With DFT-PBEsol, we obtain for Li₃Cu₂O₄ (space group C2/m) a mean distance from Cu to its 4 nearest neighbours of 1.883 Å.